Task: estimate the r2SCAN result for Sc2CuAl8 (P4/mmm).
Answer: Cu NQCC (absolute value) 4.35 MHz and highest NQR transition frequency for Cu 2.18 MHz

Q: What does r2SCAN give for MgTiPd2Sb2 (I-42d)?
A: The Ti NQCC (absolute value) is 1.86 MHz, the highest NQR transition frequency for Ti is 0.399 MHz, the Sb-site V_zz is -3.88 ×10²¹ V/m², the antimony electric field gradient (EFG) asymmetry parameter is 0.57, the Sb NQCC (absolute value) is 50.9 MHz and the highest NQR transition frequency for Sb is 14.5 MHz.

Q: What does r2SCAN+rVV10 give for C17H15BrO (P-1)?
A: The Br NQCC (absolute value) is 535 MHz and the highest NQR transition frequency for Br is 268 MHz.

Q: What does r2SCAN give for ScMg2Zn (Cmcm)?
A: The Mg NQCC (absolute value) is 3.87 MHz, the highest NQR transition frequency for Mg is 1.07 MHz, the Zn-site V_zz is 2.87 ×10²¹ V/m², the zinc electric field gradient (EFG) asymmetry parameter is 0.34, the Zn NQCC (absolute value) is 8.45 MHz and the highest NQR transition frequency for Zn is 2.48 MHz.

Q: What does r2SCAN give for CaAu2GaAl (P4/nmm)?
A: The Ga NQCC (absolute value) is 12.4 MHz, the highest NQR transition frequency for Ga is 6.19 MHz, the Al-site V_zz is -0.63 ×10²¹ V/m², the aluminum electric field gradient (EFG) asymmetry parameter is 0.00, the Al NQCC (absolute value) is 2.24 MHz and the highest NQR transition frequency for Al is 0.671 MHz.

Q: What does r2SCAN give for CuZnAl2 (R-3m)?
A: The Zn NQCC (absolute value) is 12.7 MHz, the highest NQR transition frequency for Zn is 3.80 MHz, the Al-site V_zz is -1.00 ×10²¹ V/m², the aluminum electric field gradient (EFG) asymmetry parameter is 0.00, the Al NQCC (absolute value) is 3.54 MHz and the highest NQR transition frequency for Al is 1.06 MHz.

Q: What does r2SCAN give for Sc2Cu4Be3 (Fmmm)?
A: The Cu NQCC (absolute value) is 8.28 MHz and the highest NQR transition frequency for Cu is 4.53 MHz.

Q: What does r2SCAN give for SrCu2 (I41/amd)?
A: The Cu NQCC (absolute value) is 23.1 MHz and the highest NQR transition frequency for Cu is 11.6 MHz.

Q: What does r2SCAN give for Ti6ZnC (R-3)?
A: The Zn NQCC (absolute value) is 1.32 MHz, the highest NQR transition frequency for Zn is 0.395 MHz, the C-site V_zz is -0.11 ×10²¹ V/m² and the carbon electric field gradient (EFG) asymmetry parameter is 0.00.

Task: estimate the r2SCAN result for Cs2KEuF6 (Fm-3m).
Answer: K NQCC (absolute value) 0.424 MHz, highest NQR transition frequency for K 0.212 MHz, F-site V_zz 0.46 ×10²¹ V/m² and fluorine electric field gradient (EFG) asymmetry parameter 0.37

Q: What does r2SCAN give for Ca2MgGeN (P4/mmm)?
A: The Mg NQCC (absolute value) is 30.5 MHz, the highest NQR transition frequency for Mg is 9.14 MHz, the Ge-site V_zz is 11.9 ×10²¹ V/m², the germanium electric field gradient (EFG) asymmetry parameter is 0.00, the Ge NQCC (absolute value) is 56.4 MHz and the highest NQR transition frequency for Ge is 9.41 MHz.

Task: estimate the r2SCAN result for BaPdSn2Ge (I4mm).
Answer: Ge NQCC (absolute value) 29.1 MHz and highest NQR transition frequency for Ge 4.84 MHz

Q: What does r2SCAN give for CaZnOSe (P63mc)?
A: The Zn NQCC (absolute value) is 18.9 MHz, the highest NQR transition frequency for Zn is 5.68 MHz, the O-site V_zz is 4.81 ×10²¹ V/m², the oxygen electric field gradient (EFG) asymmetry parameter is 0.00, the O NQCC (absolute value) is 2.98 MHz and the highest NQR transition frequency for O is 0.893 MHz.

Task: estimate the r2SCAN result for Ca2NiIrN2 (P42/mnm).
Answer: N NQCC (absolute value) 1.94 MHz and highest NQR transition frequency for N 1.49 MHz

Q: What does r2SCAN give for AgMg2GaS4 (I-42m)?
A: The S NQCC (absolute value) is 12.7 MHz and the highest NQR transition frequency for S is 6.35 MHz.

Q: What does r2SCAN+U give for CaNi2(VO)2(PO4)4 (Pmc21)?
A: The Ni NQCC (absolute value) is 28.6 MHz and the highest NQR transition frequency for Ni is 16.0 MHz.